Simulation summary

Crystal & Space group & System & Theory & ħω_p (DMFT, σ(ω) integrated from 0 to 0.5 eV) [eV] \\
\hline
Fe2CoGa & F-43m & double counting: fixed, bands: r2scan, kelvin: 600, wavelength: 5000 & r2SCAN+DMFT at 600 K with a fixed double counting, paramagnetic, from the conductivity under 0.5 eV & 3.45 \\
Mn2NTe & Cmcm & double counting: fixed, bands: r2scan, kelvin: 600, wavelength: 5000 & r2SCAN+DMFT at 600 K with no U on the anions and a fixed double counting, paramagnetic, from the conductivity under 0.5 eV & 2.46 \\
Ti4N3 & R-3m & double counting: following, bands: r2scan, kelvin: 600, wavelength: 5000 & r2SCAN+DMFT at 600 K with no U on the anions, paramagnetic, from the conductivity under 0.5 eV & 4.05 \\